r2SCAN+D3(BJ)-ATM gives hexagonal SnBaTeO6 (P-6c2) a lowest optical phonon at the zone centre (negative if imaginary) of 52.38 cm⁻¹, a mean electronic relative permittivity of 3.239, a long-wavelength refractive index (mean over directions) of 1.800 and a birefringence (extraordinary less ordinary index) of -0.122.